First-principles data

GFN1-xTB (tight binding) gives orthorhombic V3MoC4 (Imma, orthorhombic) a unit cell volume of 286.5 Å³ and a number of formula units Z of 4.
DFT-PBEsol predicts that orthorhombic NbMo3 (Immm, orthorhombic) has a unit cell volume of 252.9 Å³ and a number of formula units Z of 4.
DFT-PBE gives rhombohedral TiMoN (R3m, rhombohedral) a unit cell volume (hexagonal axes, Z = 3) of 110.8 Å³ and a volume per atom of 12.31 Å³.
DFT (r2SCAN) predicts that orthorhombic ScRh2Ge (Cmcm, orthorhombic) has a unit cell volume of 248.2 Å³ and a number of formula units Z of 4.
DFT (r2SCAN) gives tetragonal In2GaSb3 (I-4m2, tetragonal) a unit cell volume of 396.9 Å³, a number of formula units Z of 2 and a volume per atom of 33.08 Å³.
DFT (r2SCAN) gives tetragonal CaCo2P2 (I4/mmm, tetragonal) a unit cell volume of 140.5 Å³ and a number of formula units Z of 2.
rigid-ion Morse (force field) gives SiGeO4 (Cmmm) a unit cell volume (12 atoms) of 106.4 Å³.
optPBE-vdW gives tetragonal Au5Zn3 (P4/mmm, tetragonal) a unit cell volume of 135.7 Å³ and a number of formula units Z of 1.
DFT-PBE gives cubic In4SbP3 (P-43m, cubic) a unit cell volume of 232.1 Å³ and a number of formula units Z of 1.
DFT (r2SCAN) gives rhombohedral MgPd3Sb8 (R-3, rhombohedral) a unit cell volume (hexagonal axes) of 879.5 Å³, a number of formula units Z of 3 and a volume per atom of 24.43 Å³.
DFT (LDA) gives cuprite-type Ag2O a unit cell volume (6 atoms) of 102.0 Å³.
MS-PBEl gives tetragonal ZrPbO4 (I41/a, tetragonal) a unit cell volume (24 atoms) of 300.0 Å³ and a volume per atom of 12.50 Å³.